First-principles data

compound	space group	system	method	remark	result
2H-MoS2	P6_3/mmc	S_Mo	HSE06	The perfect crystal gains by a distortion that a defect or a carrier set off in another calculation, so it is probably unstable at 0 K, and these numbers are for the undistorted form	charge-state transition level (-1/0) referenced to the VBM 0.81 eV; charge-state transition level (-1/0) under the CBM 0.54 eV
monoclinic Li3Zn2SbO6	C2/m	Sb_Zn	HSE06	-	charge-state transition level (+1/+3) referenced to the VBM 2.92 eV; charge-state transition level (+1/+3) under the CBM 1.63 eV
Sr3GeO5	P4/ncc	N on O's site, site 16g at 0.08 0.66 0.4	r2SCAN with HSE06 band edges	-	charge-state transition level (0/+1) referenced to the VBM 0.73 eV; charge-state transition level (0/+1) under the CBM 3.89 eV; charge-state transition level (-1/0) referenced to the VBM 1.47 eV; charge-state transition level (-1/0) under the CBM 3.15 eV
tetragonal ordered Hg0.25Cd0.75Te	I-42m	Te_Cd, 2b site (0, 0, 0.5)	r2SCAN+rVV10 with HSE06 band edges	-	charge-state transition level (+1/+2) referenced to the VBM 0.18 eV; charge-state transition level (+1/+2) under the CBM 0.97 eV; charge-state transition level (0/+1) referenced to the VBM 0.41 eV; charge-state transition level (0/+1) under the CBM 0.74 eV; charge-state transition level (-2/0) referenced to the VBM 0.97 eV; charge-state transition level (-2/0) under the CBM 0.17 eV
tetragonal Be2SnSiAs4	I-4	Al_Si	HSE06	-	charge-state transition level (-1/0) referenced to the VBM 0.03 eV; charge-state transition level (-1/0) under the CBM 1.28 eV
orthorhombic Ca2ZrO4	Pbam	Cl_O, 4g site at (0.23, 0.04, 0)	r2SCAN with HSE06 band edges	further charges may be stable	charge-state transition level (0/+1) referenced to the VBM 4.74 eV; charge-state transition level (0/+1) under the CBM 0.73 eV
trigonal K2TeO3	P-3	Te_K, 1b site (0, 0, 0.5)	r2SCAN with HSE06 band edges	-	charge-state transition level (+1/+3) referenced to the VBM 1.46 eV; charge-state transition level (+1/+3) under the CBM 3.29 eV; charge-state transition level (-1/+1) referenced to the VBM 2.40 eV; charge-state transition level (-1/+1) under the CBM 2.35 eV; charge-state transition level (-2/-1) referenced to the VBM 3.72 eV; charge-state transition level (-2/-1) under the CBM 1.04 eV
LiZn(CO3)(OH)	Pmn21	interstitial O	r2SCAN with HSE06 band edges	-	charge-state transition level (0/+1) referenced to the VBM 1.24 eV; charge-state transition level (0/+1) under the CBM 4.68 eV; charge-state transition level (-1/0) referenced to the VBM 2.72 eV; charge-state transition level (-1/0) under the CBM 3.20 eV; charge-state transition level (-2/-1) referenced to the VBM 3.25 eV; charge-state transition level (-2/-1) under the CBM 2.68 eV
Bi3In4S10	P-1	interstitial H	DD-RSH-CAM	-	charge-state transition level (-1/+1) referenced to the VBM 1.44 eV; charge-state transition level (-1/+1) under the CBM 0.19 eV
T-YTaO4	I41/a	Ti on Ta's site	r2SCAN with HSE06 band edges	further charges may be stable	charge-state transition level (-2/-1) referenced to the VBM 5.34 eV; charge-state transition level (-2/-1) under the CBM 0.71 eV
tetragonal ZnP4	P4_12_12	Ge_P, 8b site (0.07, 0.68, 0.8)	DD-RSH-CAM	-	charge-state transition level (-1/0) referenced to the VBM 0.01 eV; charge-state transition level (-1/0) under the CBM 1.49 eV
half-Heusler HoPdBi	-	Te_Bi	HSE06	4f levels left out	charge-state transition level (0/+1) referenced to the VBM 0.14 eV; charge-state transition level (0/+1) under the CBM 0.00 eV
K2NiF4-type Ca2GeO4	I4/mmm	O_i	HSE06	-	charge-state transition level (+1/+2) referenced to the VBM 0.12 eV; charge-state transition level (+1/+2) under the CBM 4.97 eV; charge-state transition level (0/+1) referenced to the VBM 0.51 eV; charge-state transition level (0/+1) under the CBM 4.57 eV; charge-state transition level (-2/0) referenced to the VBM 2.83 eV; charge-state transition level (-2/0) under the CBM 2.25 eV
baddeleyite (ZrO2)	-	nearest-neighbor Sr_Zr–Ga_Zr pair	HSE06	the host may rearrange around Ga_Zr–Sr_Zr(0); the host may rearrange around Ga_Zr–Sr_Zr(-1)	charge-state transition level (-1/0) referenced to the VBM 0.61 eV; charge-state transition level (-1/0) under the CBM 4.60 eV
orthorhombic Cs5Nb2S4Cl9	Immm	Se_Cl, Wyckoff position 8l (0, 0.25, 0.13)	DD-RSH-CAM	further charges may be stable	charge-state transition level (-1/0) referenced to the VBM 2.08 eV; charge-state transition level (-1/0) under the CBM 2.07 eV
amorphous Ta2O5	-	Te on Ta's site, mean over sites	HSE06	this method failed its lab check; a learned potential made the glass	charge-state transition level (0/+1) referenced to the VBM 3.12 eV; charge-state transition level (0/+1) under the CBM 1.76 eV; charge-state transition level (-1/0) referenced to the VBM 1.86 eV; charge-state transition level (-1/0) under the CBM 3.02 eV; charge-state transition level (-1/+1) referenced to the VBM 2.49 eV; charge-state transition level (-1/+1) under the CBM 2.39 eV